Simulation summary

the thallium bismuth fluoride TlBiF<sub>4</sub> (space group P2<sub>1</sub>/m) was studied in PBE0, of the electrons alone, at long wavelengths, where its n<sub>max</sub> − n<sub>min</sub> equals 0.141 and its index of refraction equals 1.811. the magnesium manganese fluoride MgMnF<sub>5</sub> (space group P-1) was studied in HSE06, on the structure from r2SCAN+U, of the electrons alone, at long wavelengths, where its n<sub>max</sub> − n<sub>min</sub> equals 0.062 and its index of refraction equals 1.470. Within r2SCANh, of the electrons alone, at long wavelengths, calcium gallate (space group Pna2<sub>1</sub>) is found to have a n<sub>max</sub> − n<sub>min</sub> of 0.041 and an index of refraction of 1.777. Experimentally, CaGa2O4 (phase not stated) has a refractive index of 1.778 (at 589 nm, greatest principal value). the titanium tin fluoride TiSnF<sub>6</sub> (space group R-3) was studied in r2SCAN, of the electrons alone, at long wavelengths, where its n<sub>max</sub> − n<sub>min</sub> equals 0.063 and its index of refraction equals 1.753. Within r2SCAN, of the electrons alone, at long wavelengths, Nd2 Pb1 Se8 Si2 (space group C2/c, no. 15) is found to have a n<sub>max</sub> − n<sub>min</sub> of 0.119 and an index of refraction of 2.697. Within HSE06, on the structure from r2SCAN+U, of the electrons alone, at long wavelengths, the gadolinium tungsten oxide Gd<sub>2</sub>W<sub>2</sub>O<sub>9</sub> (space group P2<sub>1</sub>/c) is found to have a n<sub>max</sub> − n<sub>min</sub> of 0.111 and an index of refraction of 2.111.